WC predicts that B2 TaW ((1+1) SL) has a N(E) within ~0.4 eV of E_F of 0.662 states/eV per atom.

r2SCAN+D4 gives HgAu2O2 (P41212) a D_calc of 12.76 g/cm³ and an energy relative to the most stable decomposition products of 99 meV/atom.

LDA predicts that diamond-cubic germanium (Fd-3m) has a calculated direct band gap of 0.302 eV.

r²SCAN predicts that RuRe3O12 (P321) has a largest site-resolved magnetic moment of 0.63 Bohr magnetons, a μ_0M of 0.00 T and an E(lowest non-FM order) − E(FM) of -7.6 meV per magnetic atom.

PET-OMAD-S (machine-learned potential) gives SrCd2Sb2 (P-3m1) (remark: without LO-TO splitting) a highest optical phonon frequency at Γ of 140 cm^-1.

rev-vdW-DF2 predicts that a sheet of Mg3ICl5 (P31m) (1 layer) has an energy of cleavage of 0.16 J/m^2.

anisotropic Eliashberg theory in PBEsol predicts that InGe7 (P-43m) has an anisotropic Eliashberg T_c of 1.6 K.

phonons alone in PBEsol, at 300 K predicts that LiCaAuSn (F-43m) has an electronic mean free path ℓ at T = 300 K of 22.2 nm.

r²SCAN gives FeB2 (iron diboride) (Pnma) (spin polarisation off) a D_calc of 6.12 g/cm³, a cohesion energy of 5.59 eV per atom and a total density of states (TDOS) at E_F of 0.343 per eV per atom.

PBEsol+DMFT at 600 K, paramagnetic predicts that Cr3O4(OH)2 (C2/m) (double counting: following, kelvin: 600) has a gap in the paramagnetic DMFT spectral function of 0.0 eV, a largest dynamically screened local magnetic moment along a single axis in the paramagnetic phase (DMFT) of 2.9 Bohr magnetons and a maximum DMFT instantaneous local moment √⟨m_z²⟩ of 3.03 Bohr magnetons.

r²SCAN gives CaAuZn (Pnma) an α_sol (flat surface) of 32 %, a plasmonic quality factor −ε_1/ε_2 at 250 nm of 0.00, a reflectance R at λ = 250 nm of 31 %, a visible light transmission (VLT) at 10 nm film thickness of 27 % and a variation of reflectance R with polarisation at 250 nm of 3 points.

r2SCAN+U predicts that CoMn4Cr3F20 (P-1) has an average volume per atom of 12.9 Å3/atom.

r²SCAN predicts that KOH·2H2O (P4mm) has a D_calc of 1.89 g/cm³, an energy relative to the most stable decomposition products of -2 meV/atom and a cohesion energy of 3.56 eV per atom.

GGA-PBE gives Ni2SiAs (P21/m) a shear elastic modulus of 42 GPa and a Young's modulus (Y) of 114 GPa.

GGA-PBE gives RbSrSb (P4/nmm) a calculated band gap of 1.13 eV.

HSE06@PBE predicts that Al2AsP (P-4m2) has a calculated band gap of 1.91 eV.

a fit to the RPA's screening (on r2SCAN's bands) predicts that Sb3AsO6 (P-1) has a range-separation parameter of the model dielectric function of 1.29 Å⁻¹.

r²SCAN gives imiterite Ag2HgS2 (spin polarisation off) an E_form of -0.16 eV per atom.

GGA-PBEsol gives KNa2Sb (Fm-3m) (external pressure of 1.5 GPa) (remark: without LO-TO splitting) a highest optical phonon frequency at Γ of 158 cm^-1.

r2SCAN+rVV10 gives LiAsF6 (lithium hexafluoroarsenate) (R-3) an E_form of -2.63 eV per atom.

r2SCAN+rVV10 predicts that Hg3SbS4Cl (R3m) has an average volume per atom of 26.5 Å3/atom.

rigid-ion Morse (force field) predicts that MgZnO2 (R-3m) has a polycrystalline shear modulus in the Voigt-Reuss-Hill approximation of 106.8 GPa, an isotropic Young's modulus in the Voigt–Reuss–Hill (VRH) scheme of 267.1 GPa and an E − E(Pmn21) of -94.80 meV/atom.

GGA-PBEsol predicts that Al3As2Sb (P3m1) (remark: doubtful) has a CBM effective mass of 0.10 m₀.

In the lab, unstrained Rb (Im-3m) shows a plasma energy of 3.65 eV (from optical plasma edge, core polarisation neglected). vdW-DF-cx predicts that Rb (rubidium) (Im-3m) ((111) plane strained biaxially by +0.8%) has a N(E) within ~0.2 eV of E_F of 0.764 states/eV per atom, an average Fermi velocity of 8.021 10⁵ m/s, a Drude plasma energy ħω_p averaged over directions of 4.336 eV, a Drude plasma frequency for light polarized in the basal plane of 4.341 eV, a Drude plasma energy ħω_p along the c axis of 4.327 eV and a directionally averaged resistivity–mean free path product of 22.02 10⁻¹⁶ Ω m².